Compound & Space group & Functional & Result \\
\hline
Nb1 Si4 Ta1 Zr2 & Pmmm, #47 & DFT-PBEsol & unit-cell volume 131.6 Å³; number of formula units Z 1 \\
Cl1 F4 Fr1 & C2/c, #15 & DFT-r2SCAN & unit-cell volume 517.0 Å³; number of atoms in the cell 24 \\